First-principles data

compound, space group, system, theory, remark, minimum swap energy ΔE_swap over pairs of unlike atoms [eV]
In5As3Se3, Cm, elements: metals, r2SCAN meta-GGA, another defect is cheaper, 2.66
SrZrN2 (strontium zirconium nitride), R-3m, -, r2SCAN meta-GGA, -, 2.07